{"formula": "Re₂V₄Ti₄O₂₅", "sg": "P1̄, #2", "xc": "r²SCAN+rVV10", "net moment per formula unit [μB]": 0.00}
{"formula": "WNiY₂O₇", "sg": "Imma, #74", "xc": "r2SCAN meta-GGA", "remark": "the magnetic order is undecided", "net moment per formula unit [μB]": 2.00}
{"formula": "PdV₂Ti", "sg": "Ama2, #40", "xc": "r2SCAN meta-GGA", "net moment per formula unit [μB]": 0.02}
{"formula": "UCa₂S₄", "sg": "Pbam, #55", "xc": "r2SCAN meta-GGA", "net moment per formula unit [μB]": 2.00}
{"formula": "Ni₂CaB₂", "sg": "Fddd, #70", "xc": "DFT (PBE)", "net moment per formula unit [μB]": 0.00}
{"formula": "Na2TiCrS4", "sg": "P2/m", "xc": "SCAN", "remark": "another spin order may be lower", "net moment per formula unit [μB]": 4.0}
{"formula": "Si₂O₃Br₂", "sg": "P4̄, #81", "xc": "r2SCAN meta-GGA", "net moment per formula unit [μB]": 0.00}
{"formula": "4H-BaMnO3", "sg": "P63/mmc", "xc": "r²SCANh", "remark": "not the ground state", "net moment per formula unit [μB]": 3.0}
{"formula": "Tm₉Ca₄H₄O₈F₁₅", "sg": "P2₁/m, #11", "xc": "r2SCAN meta-GGA", "remark": "4f moments left out", "net moment per formula unit [μB]": 0.00}
{"formula": "Mn₃BrCl₇", "sg": "P3m1, #156", "xc": "r²SCAN+U+rVV10", "net moment per formula unit [μB]": 13.00}
{"formula": "V₂KS₂O", "sg": "P4/mmm, #123", "xc": "r2SCAN meta-GGA", "net moment per formula unit [μB]": 0.00}
{"formula": "NiK₄Ge₄", "sg": "I4̄, #82", "xc": "r2SCAN meta-GGA", "net moment per formula unit [μB]": 0.00}